[r2SCAN] La3Ni8Al (R3m): imaginary part of the interband dielectric function at 0.5 eV = 68, imaginary part of the interband dielectric function at 0.75 eV = 45, imaginary part of the interband dielectric function at 1 eV = 47, imaginary part of the interband dielectric function at 1.25 eV = 40, imaginary part of the interband dielectric function at 1.5 eV = 28, imaginary part of the interband dielectric function at 2 eV = 25